Computed values

Mg₆VH₁₆ in Fm-3m by r2SCAN (remark: metallic, and in good metals electrons carry most of the heat) → K/μ 1.49, speed of sound (longitudinal) 7.97 km/s, transverse acoustic velocity 4.75 km/s, average speed of sound 5.26 km/s, characteristic Debye temperature Θ 756 K, κ_min 2.3 W/(m·K)
DyMgAg in P-62m by r2SCAN → unscreened Drude plasma frequency ħω_p 3.75 eV, lowest principal unscreened plasma frequency 3.04 eV, lowest plasmon frequency 11.79 eV, localized surface plasmon resonance quality factor −ε_1/ε_2 at 633 nm 0.69, solar absorptance at zero transmittance 33 %, visible light transmittance of a 10 nm film 31 %